DFT results

Cs$_3$MnCl$_5$ (space group I4/mcm) | r²SCAN+U+rVV10 | electron band mass: 26.00 m_0